formula & symmetry & theory & result \\
\hline
TaW$_3$Mo$_8$ & Cmmm & r2SCAN meta-GGA & convex hull distance ΔE$_{hull}$ 11 meV atom⁻¹; cohesive energy 6.45 eV atom⁻¹; Fermi-level density of states 0.46 per eV per atom; band-structure Sommerfeld coefficient γ$_{band}$ 13.0 mJ/(mol K²); crystallographic density D$_x$ 13.07 g/cm^3; heat of formation with spin-orbit effects included -0.041 eV atom⁻¹ \\
SrCu$_9$Si$_4$ & I4/mcm & r2SCAN meta-GGA & convex hull distance ΔE$_{hull}$ 0.0 meV atom⁻¹; cohesive energy 4.21 eV atom⁻¹; Fermi-level density of states 0.16 per eV per atom; band-structure Sommerfeld coefficient γ$_{band}$ 5.2 mJ/(mol K²); crystallographic density D$_x$ 6.80 g/cm^3 \\